Al4Y3GdO12 (Pm) was studied in PBEsol, where its average Al-site bond length (6 nearest neighbors) equals 1.909 Å.